Simulation summary

Crystal & Space group & Case & Method & Remark & Calculated band gap E_g [eV] & measured \\
\hline
Li2CaMnCl6 & R3 & - & HSE06 & - & 5.81 & - \\
KGaSe2 & I-4m2 & - & DD-r2SCANH with spin-orbit coupling & - & 2.58 & - \\
tetragonal AlBP2 & P-4m2 & under biaxial strain of +0.5% in the (001) plane & B3LYP & - & 2.16 & - \\
orthorhombic As2BaMg2 & Pnma & - & HSE06 & - & 1.70 & - \\
Nb2Mo2O11 & Imm2 & - & DD-r2SCANH with spin-orbit coupling & - & 3.81 & - \\
triclinic Bi14Br16Pd & P-1 & - & r2SCAN+rVV10 & - & 1.26 & - \\
Sm(SO4)(OH) & P21/c & - & r²SCAN & 4f levels left out & 6.31 & - \\
Ag3SbSe2S2 & C2 & - & HSE06 & - & 1.07 & - \\
triclinic C18H30Br2N6O8 & P-1 & - & HSE06 & - & 2.94 & - \\
BaScCuSe3 & Cmcm & - & B3PW91 & - & 1.84 & - \\
Mg2RuFeO6 & R3 & R3 order with 23% unlike pairs & HSE06 & doubtful: the run may have ended in a false, metastable or unconverged electronic or spin state & 0.00 & - \\
hexagonal AcH3O3 & P63/m & - & HSE06 & - & 5.06 & - \\
tetragonal FePd12Y3 & P4/mmm & - & r²SCAN & - & 0.00 & - \\
tetragonal As4BeHgSi2 & I-4 & - & HSEsol & - & 1.62 & - \\
tetragonal Cu4Hf3Nb & P4/mmm & - & LDA & - & 0.00 & - \\
hexagonal O7P2Si & P63/m & under biaxial strain of +1% in the (0001) plane & HSE06@PBE & - & 8.04 & - \\
orthorhombic O4Sr3Zn & Amm2 & using the Ba3ZnO4 cell parameters & r²SCAN & - & 1.94 & - \\
orthorhombic Al2CoSr & Cmcm & - & r²SCAN & - & 0.00 & - \\
tetragonal PdSc5Sn4 & P4/mmm & - & HISS & - & 0.00 & - \\
HfZr2S4Se2 & Cm & - & r2SCAN+D3(BJ) & - & 1.04 & - \\
K3TmBi2S6 & C2/m & - & r2SCAN+rVV10 & 4f levels left out & 2.43 & - \\
SC16 GaAs & Pa-3 & +0.75% biaxial strain in the (111) plane & HSE06 & - & 0.00 & unstrained GaAs (phase not stated): band gap = 1.42 eV (crystalline material) \\
hexagonal BaO3Zr & P63/mmc & - & RS-DDH & - & 5.30 & BaO3Zr (cubic perovskite, Pm-3m): band gap = 5.3 eV \\
monoclinic IrO6Rb5 & C2/m & - & r²SCAN & - & 0.00 & - \\
tetragonal CdF6Hf & P4/mmm & - & PBEsol & - & 0.00 & - \\
CaCoSc2SbI4 & R3m & - & r2SCANh & - & 1.43 & - \\
triclinic Ca6IrPd3Sr4 & P1 & - & r²SCAN & - & 0.00 & - \\
C16H11AgF2N3O2P & P-1 & - & HSE06 & - & 2.63 & - \\
orthorhombic Mo2PdPt7W2 & Pmm2 & - & LDA & - & 0.00 & - \\
tetragonal Cd4MgTe5 & I-4m2 & - & DD-RSH-CAM & - & 2.12 & - \\
Cu2AlGaSe2Te2 & C2 & - & GW (G₀W₀@HSE06) & - & 1.66 & - \\
MnSn3Se4 & Cmmm & - & r2SCAN+rVV10 & - & 0.00 & - \\